Computed values

Formula & Symmetry & Method & Remark & Result \\
\hline
Rb4AgPu3S8 & R-3m & r2SCAN+rVV10 & - & net magnetic moment 13.00 μB/formula unit \\
monoclinic FeNi₃O₈Ti₂ & C2/m & PBEsol & another spin order may be lower & magnetic moment per formula unit 8.00 μB \\
orthorhombic NiPSc & Pnma & r²SCAN & - & magnetic moment 0.00 μB/formula unit \\
orthorhombic Cs₃Pr₂Te₅ & Pmm2 & PBE & 4f moments left out & magnetic moment per formula unit 0.00 μB \\
Ca3Co5Al2Si5 & Pmm2 & r²SCAN & - & magnetic moment 0.00 μB per formula unit \\
Ba7Sb2Te4 & P1 & r2SCAN+rVV10 & - & net magnetic moment 0.00 μB per formula unit \\
Ta5VPtSb & Pmm2 & r2SCAN+rVV10 & another spin order may be lower & total magnetization per formula unit 2.07 μB \\
monoclinic CoF₄Li & P2₁/c & PBE & - & magnetic moment 0.00 μB/formula unit \\